Experimental results

## Hf
Experimental results
Sommerfeld coefficient: 2.1 mJ/(mol K²)

## Tl (derived from superconducting critical field curve)
Experimental results
Sommerfeld coefficient: 1.3 mJ/(mol K²)

## Ce(Ni0.935Pd0.065)2Ge2 (tetragonal, approximate, zero field, C/T extrapolated to 0 K with square-root T law below 1 K)
Experimental results
Sommerfeld coefficient: 695 mJ/(mol K²)

## CePtSi
Experimental results
Sommerfeld coefficient: 801 mJ/(mol K²)